Calculated properties

hexagonal C₄CuK₃ (P6₃/mmc); r2SCAN; volume of the conventional unit cell (Z = 2): 381.6 Å³; volume per atom: 23.85 Å³
CaLa2ZrSe6 (P21/c); r2SCAN+rVV10; unit cell volume (20 atoms): 542.0 Å³
tetragonal Au₈Pd (I4/mmm); EAM (force field); volume of the conventional unit cell: 300.9 Å³; number of formula units Z: 2
triclinic Al₂CaMg₂Se₆ (P1); r2SCAN; conventional cell volume (11 atoms): 309.4 Å³
rhombohedral Co₂Fe₅ (R3̄m); r2SCAN; unit cell volume (hexagonal axes, Z = 3): 241.1 Å³
hexagonal CuSr (P6₃/mmc); HSEsol; volume of the unit cell: 246.8 Å³; number of formula units Z: 4
orthorhombic CsErTe₃Zn (Cmcm); PBE; cell volume: 893.5 Å³; number of atoms in the cell: 24
red HgI₂; PET-OMAD-S+D3(BJ) (machine-learned potential); volume of the unit cell (Z = 2): 218.8 Å³; volume per atom: 36.46 Å³